| Crystal | Space group | Functional | Result |
|---|---|---|---|
| CuLi6F12 | R-3 | DFT-r2SCAN | unit cell volume (hexagonal axes, 57 atoms) 566.0 Å³ |
| Ta2SbO7 | Pna21 | r²SCAN+rVV10 | unit-cell volume (80 atoms) 974.4 Å³ |